Computed values

formula; space group; theory; result
SrCuW2O8; #2; r²SCAN+U; "magnitude of the Cu quadrupole coupling constant 70.3 MHz; Cu NQR frequency ν_NQR (highest line) 35.2 MHz; V_zz(W) 17.7 ×10²¹ V/m²; η of the EFG at W 0.86"
SrBiF7; #11; r2SCAN; "magnitude of the Bi quadrupole coupling constant 36.6 MHz; Bi NQR frequency ν_NQR (highest line) 6.00 MHz"
Co2RuZnN; P4/mmm; r2SCAN; "magnitude of the Ru quadrupole coupling constant 20.0 MHz; Ru NQR frequency ν_NQR (highest line) 6.01 MHz; V_zz(Zn) 3.42 ×10²¹ V/m²; η of the EFG at Zn 0.00; magnitude of the Zn quadrupole coupling constant 10.1 MHz; Zn NQR frequency ν_NQR (highest line) 3.03 MHz"
Mg2NbB6; P6/mmm; r2SCAN; "magnitude of the Nb quadrupole coupling constant 40.6 MHz; Nb NQR frequency ν_NQR (highest line) 6.76 MHz; V_zz(B) 1.03 ×10²¹ V/m²; η of the EFG at B 0.16; magnitude of the B quadrupole coupling constant 1.01 MHz; B NQR frequency ν_NQR (highest line) 0.506 MHz"